crystal	space group	functional	result
PdCu₄Au	#216	TM	cell volume V (24 atoms) 307.9 Å³
Pd₁₂TiY₃	#123	r²SCAN	volume of the unit cell 264.8 Å³; number of formula units Z 1; volume per atom 16.55 Å³
GaZn₂CuTe₄	#121	LDA	unit cell volume (Z = 2) 430.1 Å³
Hg₃BeTeS₃	#160	SOGGA	volume of the unit cell (hexagonal axes) 572.0 Å³; number of formula units Z 3
Be₁₆Cu₄Pt₃Ge	#121	r²SCAN	cell volume V (48 atoms) 453.6 Å³; volume per atom 9.450 Å³
β-MnS	F-43m	B3LYP	unit cell volume 182.2 Å³; number of formula units Z 4
Cr₂SrS₄	#74	r²SCAN	volume of the unit cell 584.6 Å³; number of formula units Z 4; volume per atom 20.88 Å³
NaScC₂O₆	#115	r²SCAN	unit-cell volume (Z = 1) 162.4 Å³
GaCdMn₆C₂	#123	PBE	cell volume (Z = 1) 117.6 Å³
Ga₄InRh₅	#123	r²SCAN	volume of the conventional unit cell 141.3 Å³; number of formula units Z 1
AgLi₃Ge₂O₆	#4	r²SCAN	volume of the unit cell 285.5 Å³; number of formula units Z 2
La2LuZr4S10	Cmcm	r²SCAN	unit-cell volume (Z = 4) 1445 Å³
MnGe₄Se₅	#71	PBEsol	unit cell volume (20 atoms) 420.5 Å³; volume per atom 21.02 Å³
TiAl₄GeO₁₀	#38	r²SCAN	cell volume V (Z = 2) 320.0 Å³; volume per atom 9.999 Å³
AlLaO₃	#140	PBE	volume of the conventional unit cell 223.5 Å³; number of formula units Z 4
Zn₈Pt₂Ir	#71	r²SCAN	volume of the conventional unit cell (22 atoms) 317.2 Å³